- trigonal V2Ga2PtTe7 (space group P3m1, No. 156): r²SCAN+D4 unit cell volume 333.2 Å³, number of atoms in the cell 12
- rhombohedral Ag3Ca4Si (space group R-3m, No. 166): r2SCAN meta-GGA unit cell volume (hexagonal axes) 586.8 Å³, number of formula units Z 3, volume per atom 24.45 Å³
- tetragonal In4Sb2AsP (space group P-42m, No. 111): PET-MAD-S 1.6 (machine-learned potential) unit cell volume 246.4 Å³, number of formula units Z 1
- tetragonal Pd2Ta3 (space group I4/mmm, No. 139): DFT (PBEsol) (remark: doubtful: it relaxed to a cell whose proportions differ from the given one's by over 8%) unit cell volume (10 atoms) 163.7 Å³
- hexagonal Sn3Ta2Zr3 (space group P6_3/mcm, No. 193): r2SCAN meta-GGA unit cell volume (16 atoms) 339.4 Å³
- orthorhombic Cu5Zn2Ni (space group Pmmm, No. 47): r2SCAN meta-GGA unit cell volume (8 atoms) 94.31 Å³
- zinc blende GaSb (space group F-43m, No. 216): r2SCAN meta-GGA unit cell volume 229.5 Å³, number of atoms in the cell 8, volume per atom 28.69 Å³
- tetragonal HfCaN2 (space group I4_1/amd, No. 141): r²SCAN+rVV10 unit cell volume (16 atoms) 204.4 Å³
- Hg2MgZnSe4 (space group Fmm2): HSE06 hybrid DFT unit cell volume 863.8 Å³, number of formula units Z 4
- trigonal HgMgSe2 (space group P3m1, No. 156): PET-OMat-S (machine-learned potential) unit cell volume (4 atoms) 115.3 Å³
- tetragonal TiCrAlO6 (space group P4_2nm, No. 102): r²SCAN+U unit cell volume (Z = 2) 171.5 Å³
- SnGeSi8 (space group Cm): DFT-LDA unit cell volume 417.6 Å³, number of atoms in the cell 20
- rhombohedral BaTiO3 (space group R3m): DFT-LDA unit cell volume (hexagonal axes) 186.7 Å³, number of atoms in the cell 15, volume per atom 12.44 Å³
- orthorhombic Co5IrNb2 (space group Amm2, No. 38): HISS unit cell volume 192.0 Å³, number of formula units Z 2
- maldonite (BiAu2): r2SCAN meta-GGA unit cell volume 517.8 Å³, number of atoms in the cell 24
- orthorhombic MnLaCsTe3 (space group Cmcm, No. 63): r²SCAN+rVV10 unit cell volume (24 atoms) 932.2 Å³